| Compound | Space group | Method | Remark | Result |
|---|---|---|---|---|
| zirconium cobalt boride ZrCo3B2 | P6/mmm | PBEsol | - | cell volume V (6 atoms) 60.17 Å³; volume per atom 10.03 Å³ |
| Y2ZnSn intermetallic | P21/m | PBEsol | - | volume of the unit cell 198.8 Å³; number of formula units Z 2 |
| molybdenum tin sulfide MoSn4S10 | P-3m1 | rVV10 | - | unit cell volume 338.2 Å³; number of formula units Z 1 |
| titanium molybdenum silicide TiMoSi2 | P21/m | PET-OMAD-S (machine-learned potential) | doubtful: it relaxed to a cell whose proportions differ from the given one's by over 8% | cell volume (8 atoms) 112.7 Å³ |
| CoIr2Ni3GeSi5 | Pmm2 | r2SCAN | - | volume of the conventional unit cell 148.0 Å³; number of atoms in the cell 12 |
| La2PdGa8 intermetallic | P4/mmm | r2SCAN | - | cell volume (11 atoms) 226.6 Å³ |
| V2SSeTe2 | P3m1 | PBE+D3(BJ) | - | unit cell volume 124.7 Å³; number of atoms in the cell 6 |
| face-centered cubic Pb | - | r2SCAN | - | conventional cell volume (4 atoms) 124.0 Å³; volume per atom 31.01 Å³ |
| HfZrSi4 | Amm2 | PET-OMAD-S (machine-learned potential) | - | cell volume 193.2 Å³; number of formula units Z 2 |
| Nb8CN7 | C2/m | r2SCAN | - | volume of the unit cell 342.5 Å³; number of formula units Z 2; volume per atom 10.70 Å³ |
| nickel tin sulfide Ni5SnS2 | I4/mmm | rev-vdW-DF2 | - | conventional cell volume 230.8 Å³; number of formula units Z 2 |
| LiPrZn2Al2 intermetallic | Cmmm | r2SCAN | - | volume of the conventional unit cell 220.8 Å³; number of formula units Z 2 |
| calcium iridium arsenide Ca2Ir3As | R-3m | HSE06 | - | conventional cell volume (hexagonal axes) 316.0 Å³; number of formula units Z 3 |
| Ta3Mo3C4 | P4mm | PBEsol | - | cell volume V (10 atoms) 120.0 Å³ |
| VPd3Cu2 intermetallic | P4/mmm | PBEsol | - | cell volume 79.34 Å³; number of atoms in the cell 6 |
| magnesium cadmium zinc sulfide Mg2CdZn3S6 | P3m1 | r2SCAN | - | volume of the conventional unit cell 208.3 Å³; number of atoms in the cell 12 |
| tantalum zirconium titanium nitride Ta2ZrTiN4 | P3m1 | PET-OMAD-S (machine-learned potential) | - | volume of the unit cell 83.66 Å³; number of atoms in the cell 8; volume per atom 10.46 Å³ |
| LiCu2O2 | Pnma | r2SCAN | - | unit-cell volume 200.0 Å³; number of atoms in the cell 20; volume per atom 10.00 Å³ |
| FeNi8Ag2 intermetallic | C2/m | MACE-MPA-0 (machine-learned potential) | - | cell volume V (22 atoms) 270.3 Å³; volume per atom 12.29 Å³ |
| TaN | P-62m | PBEsol | - | cell volume 67.14 Å³; number of formula units Z 3 |
| W2Mo9 intermetallic | C2/m | EAM (force field) | - | conventional cell volume 345.9 Å³; number of formula units Z 2 |
| W12Si23Bi4As | P4/nmm | r2SCAN | - | unit cell volume (Z = 2) 1249 Å³; volume per atom 15.61 Å³ |
| potassium chromium oxide K3CrO8 | I-42m | PBE | - | volume of the conventional unit cell 361.4 Å³; number of formula units Z 2 |
| AlTi4N3 MAX phase | - | r2SCAN+D3 | - | cell volume 177.3 Å³; number of atoms in the cell 16; volume per atom 11.08 Å³ |
| sodium lanthanum thallium selenide NaLa2TlSe4 | P2/m | HSE06 | - | unit cell volume (8 atoms) 247.0 Å³ |
| Fe3Pt2Pd3 intermetallic | P-4m2 | PBE | - | cell volume V 114.9 Å³; number of formula units Z 1 |
| InSbO4 | Cmmm | CHGNet 0.3.0 (machine-learned potential) | - | unit cell volume (12 atoms) 154.1 Å³ |
| CoWI5 | Ama2 | r2SCAN+U+rVV10 | - | cell volume V 1097 Å³; number of formula units Z 4; volume per atom 39.17 Å³ |
| tantalum niobium nitride TaNb2N3 | P-3m1 | MACE-MPA-0 (machine-learned potential) | - | unit-cell volume 66.31 Å³; number of atoms in the cell 6; volume per atom 11.05 Å³ |
| IrPt intermetallic | P4/nmm | PET-OMAD-S (machine-learned potential) | - | unit cell volume (4 atoms) 58.14 Å³ |
| Ni2RhPd2 intermetallic | I4mm | r2SCAN | - | cell volume (10 atoms) 131.5 Å³; volume per atom 13.15 Å³ |
| Ti3VNiZn intermetallic | Imm2 | BEEF-vdW | - | volume of the conventional unit cell (24 atoms) 360.0 Å³ |